Task: estimate the Boltzmann equation in r2SCAN result for Ca3Ti2O7 [Cmc21].
Answer: share of the lattice thermal conductivity that is tunnelling between modes at 300 K by the Boltzmann equation in r2SCAN 31.96 %, ratio of the best direction's lattice thermal conductivity to the worst's at 300 K by the Boltzmann equation in r2SCAN 1.09, lattice thermal conductivity in its worst direction at 300 K by the Boltzmann equation in r2SCAN 3.32 W/(m K), mean width of the phonons, as a share of their frequency, at 300 K by the Boltzmann equation in r2SCAN 3.78 %, mean lattice thermal conductivity at 300 K by the Boltzmann equation in r2SCAN 3.50 W/(m K) and mean lattice thermal conductivity in r2SCAN at 300 K in grains of 20 nm 2.41 W/(m K)

Task: estimate the Boltzmann equation in r2SCAN result for Cu2AgSnP7 [P-1].
Answer: share of the lattice thermal conductivity that is tunnelling between modes at 300 K by the Boltzmann equation in r2SCAN 9.17 %, ratio of the best direction's lattice thermal conductivity to the worst's at 300 K by the Boltzmann equation in r2SCAN 1.29, lattice thermal conductivity in its worst direction at 300 K by the Boltzmann equation in r2SCAN 1.54 W/(m K), mean width of the phonons, as a share of their frequency, at 300 K by the Boltzmann equation in r2SCAN 1.99 % and mean lattice thermal conductivity at 300 K by the Boltzmann equation in r2SCAN 1.76 W/(m K)